Computed values

Formula, Symmetry, Method, Result
Na2CuF4, P2_1/c, r2SCAN, rms displacement along one axis at 0 K (Na) 0.065 Å; rms displacement along one axis at 0 K (Cu) 0.044 Å; rms displacement along one axis at 0 K (F) 0.064 Å
CsCaP3O9, Pnma, r2SCAN, rms displacement along one axis at 0 K (Cs) 0.049 Å; rms displacement along one axis at 0 K (Ca) 0.048 Å; rms displacement along one axis at 0 K (P) 0.046 Å; rms displacement along one axis at 0 K (O) 0.067 Å
Ti2Ru3As2, R3m, r2SCAN, rms displacement along one axis at 0 K (Ti) 0.040 Å; rms displacement along one axis at 0 K (Ru) 0.032 Å; rms displacement along one axis at 0 K (As) 0.037 Å
Sr2Ge, Fm-3m, r2SCAN, rms displacement along one axis at 0 K (Sr) 0.048 Å; rms displacement along one axis at 0 K (Ge) 0.047 Å
SrYAgSe3, P21/m, r²SCAN+rVV10, rms displacement along one axis at 0 K (Ag) 0.047 Å; rms displacement along one axis at 0 K (Sr) 0.045 Å; rms displacement along one axis at 0 K (Y) 0.040 Å; rms displacement along one axis at 0 K (Se) 0.043 Å
Cu3Si, Pm-3m, r2SCAN, rms displacement along one axis at 0 K (Cu) 0.043 Å; rms displacement along one axis at 0 K (Si) 0.051 Å
Ca3GaN3, P6_3/m, r2SCAN, rms displacement along one axis at 0 K (Ca) 0.047 Å; rms displacement along one axis at 0 K (Ga) 0.038 Å; rms displacement along one axis at 0 K (N) 0.058 Å
ZrTiAs, I4/mmm, r2SCAN, rms displacement along one axis at 0 K (Zr) 0.034 Å; rms displacement along one axis at 0 K (Ti) 0.041 Å; rms displacement along one axis at 0 K (As) 0.036 Å
beta-CaB4O7, -, r2SCAN, rms displacement along one axis at 0 K (Ca) 0.053 Å; rms displacement along one axis at 0 K (B) 0.048 Å; rms displacement along one axis at 0 K (O) 0.048 Å
SrSi2, P4332, r2SCAN, rms displacement along one axis at 0 K (Sr) 0.046 Å; rms displacement along one axis at 0 K (Si) 0.053 Å
olivine-type Li2ZnI4, -, r²SCAN+rVV10, rms displacement along one axis at 0 K (Li) 0.119 Å; rms displacement along one axis at 0 K (Zn) 0.053 Å; rms displacement along one axis at 0 K (I) 0.048 Å
MnIn4SnS8, R3m, r2SCAN, rms displacement along one axis at 0 K (Mn) 0.051 Å; rms displacement along one axis at 0 K (In) 0.042 Å; rms displacement along one axis at 0 K (Sn) 0.041 Å; rms displacement along one axis at 0 K (S) 0.053 Å
U4FeGa12, Im-3m, r2SCAN, rms displacement along one axis at 0 K (U) 0.028 Å; rms displacement along one axis at 0 K (Fe) 0.043 Å; rms displacement along one axis at 0 K (Ga) 0.043 Å
catamarcaite (Cu6GeWS8), -, r2SCAN, rms displacement along one axis at 0 K (Cu) 0.050 Å; rms displacement along one axis at 0 K (Ge) 0.040 Å; rms displacement along one axis at 0 K (W) 0.031 Å; rms displacement along one axis at 0 K (S) 0.049 Å
CuAl2O4, Cm, r2SCAN, rms displacement along one axis at 0 K (Cu) 0.041 Å; rms displacement along one axis at 0 K (Al) 0.043 Å; rms displacement along one axis at 0 K (O) 0.051 Å
CuInF6, R-3, r2SCAN, rms displacement along one axis at 0 K (Cu) 0.038 Å; rms displacement along one axis at 0 K (In) 0.036 Å; rms displacement along one axis at 0 K (F) 0.063 Å